| Crystal | Symmetry | Method | Remark | Result |
|---|---|---|---|---|
| Co3CuN | Pm-3m | r²SCAN | - | unit cell volume (5 atoms) 51.65 Å³ |
| RhCdSn | Fddd | r²SCAN | - | cell volume V (48 atoms) 945.1 Å³; volume per atom 19.69 Å³ |
| Sr3AlN3 | P63/m | PET-OMat-S (machine-learned potential) | - | cell volume V (14 atoms) 273.9 Å³ |
| Lu2SiGeS2 | P-4m2 | r²SCAN | - | cell volume V 115.5 Å³; number of formula units Z 1; volume per atom 19.26 Å³ |
| K2TlScF6 | R-3 | r²SCAN | - | conventional cell volume (hexagonal axes) 552.6 Å³; number of formula units Z 3 |
| Ni3O | P6_322 | LDA | doubtful | unit-cell volume (Z = 2) 76.76 Å³ |
| RuB2-type OsB2 | - | vdW-DF2 | - | volume of the unit cell (6 atoms) 58.32 Å³ |
| SrSnO3 | C2/m | GGA-PBEsol | - | unit cell volume 299.8 Å³; number of formula units Z 4; volume per atom 14.99 Å³ |
| AgCuSn | P-6m2 | GGA-PBEsol | - | conventional cell volume 53.12 Å³; number of atoms in the cell 3 |
| LaNiP | I41md | r²SCAN | - | unit cell volume 228.8 Å³; number of formula units Z 4 |
| PbMoO4 | I4_1/amd | HSE | - | cell volume V (24 atoms) 415.0 Å³ |
| Y2MnH6 | Fm-3m | r²SCAN | - | conventional cell volume 332.3 Å³; number of formula units Z 4 |